Calculations on CsBaYWO6 in F-43m, No. 216 with r²SCAN yield a unit cell volume of 603.2 Å³ and a number of atoms in the cell of 40.
Calculations on Sr2InVO6 in Fm-3m with CHGNet 0.3.0 (machine-learned potential) yield a unit cell volume of 523.5 Å³ and a number of atoms in the cell of 40.
Calculations on the Ti-Mo compound TiMo7 in P2/m, No. 10 with EAM (force field) yield a cell volume of 126.6 Å³ and a number of atoms in the cell of 8.
With r2SCAN+U, we obtain for quadruple perovskite LaCu3Cr4O12 a cell volume V (Z = 2) of 392.0 Å³.
Calculations on FeWO3F3 in R3 with r²SCAN yield a unit cell volume (hexagonal axes, Z = 3) of 320.2 Å³ and a volume per atom of 13.34 Å³.
Calculations on hafnium titanium nitride (HfTiN2) in P4/nmm, No. 129 with PET-OMAD-S (machine-learned potential) yield a cell volume V of 83.89 Å³, a number of formula units Z of 2 and a volume per atom of 10.49 Å³.
With r2SCAN0, we obtain for Cd4ZnSe2Te3 in Imm2 a volume of the conventional unit cell of 618.0 Å³ and a number of formula units Z of 2.
With r²SCAN, we obtain for CsK2At3 in P-3m1, No. 164 a conventional cell volume of 316.5 Å³ and a number of formula units Z of 1.
With SevenNet-0 (machine-learned potential), we obtain for yttrium fluoride (YF3) in P63/mmc, No. 194 a volume of the unit cell (Z = 2) of 95.98 Å³.
Calculations on Al3GaC2O2 in Fmm2, No. 42 with GGA-PBEsol yield a unit cell volume of 365.8 Å³ and a number of formula units Z of 4.
With TM, we obtain for Sb5AlN3P3 in P3m1 a volume of the conventional unit cell of 281.3 Å³, a number of atoms in the cell of 12 and a volume per atom of 23.44 Å³.
Calculations on magnesium niobium oxide (Mg3Nb2O8) in I41/a, No. 88 with r²SCAN yield a unit cell volume (Z = 8) of 1176 Å³.
With GGA-PBEsol, we obtain for the Ti-Ru-Al compound Ti3Ru2Al in P4/mmm, No. 123 a cell volume of 87.80 Å³ and a number of atoms in the cell of 6.
Calculations on Cs2SrMnI2Br4 in I4/mmm with MACE-MPA-0 (machine-learned potential) yield a unit-cell volume of 814.2 Å³ and a number of atoms in the cell of 20.
With PET-MAD-S 1.6 (machine-learned potential), we obtain for francium silver gold sulfide (Fr2AgAuS2) in C2/m, No. 12 a cell volume (Z = 2) of 432.7 Å³.
Calculations on wurtzite GaP with r²SCAN yield a volume of the conventional unit cell (4 atoms) of 81.04 Å³ and a volume per atom of 20.26 Å³.
With r2SCAN+rVV10, we obtain for potassium zirconium telluride (K4ZrTe4) in P42/nmc, No. 137 a cell volume V (18 atoms) of 744.7 Å³.
Calculations on the Ca-Pt-Ga-Al compound CaPt2GaAl in I-4m2, No. 119 with r²SCAN yield a unit-cell volume (Z = 2) of 188.3 Å³ and a volume per atom of 18.83 Å³.
Calculations on Zr3SiC4 in P-43m, No. 215 with GGA-PBE yield a cell volume (Z = 1) of 120.3 Å³.
Calculations on Ba2Pd4As3Sb in P-4m2 with r²SCAN yield a volume of the unit cell of 219.7 Å³, a number of formula units Z of 1 and a volume per atom of 21.97 Å³.
With MACE-MPA-0 (machine-learned potential), we obtain for lutetium tantalum oxide (LuTaO4) in P1, No. 1 a cell volume (24 atoms) of 307.1 Å³.
With r²SCAN, we obtain for VCuZn3 in C2/m a unit-cell volume of 269.0 Å³ and a number of atoms in the cell of 20.
Calculations on Ca2LaTaO6 in P-1 with r²SCAN yield a unit cell volume of 273.4 Å³ and a number of atoms in the cell of 20.
Calculations on Ta2SiGe in Immm, No. 71 with r²SCAN yield a cell volume V (8 atoms) of 129.3 Å³.